DFT results

tetragonal Sr$_2$MgZnBi$_4$ (I$\bar{4}$m2) by GGA-PBEsol => polycrystalline shear modulus in the Voigt-Reuss-Hill approximation 24.30 GPa, Hill-averaged Young's modulus 59.62 GPa, C$_{11}$ 81.93 GPa, C$_{12}$ 33.79 GPa, C$_{13}$ 19.84 GPa, C$_{33}$ 41.46 GPa
cubic YCuO$_3$ (Pm$\bar{3}$m) by SevenNet-0 (machine-learned potential) => polycrystalline shear modulus in the Voigt-Reuss-Hill approximation 81.86 GPa, Hill-averaged Young's modulus 214.5 GPa, C$_{11}$ 330.2 GPa, C$_{12}$ 117.7 GPa, C$_{44}$ 68.69 GPa, Voigt-Reuss-Hill Poisson ratio ν$_{VRH}$ 0.310